Calculated properties

| crystal | theory | unit cell volume (Z = 2) [Å³] |
|---|---|---|
| Ti3C2Si MAX phase | PBEsol | 141.2 |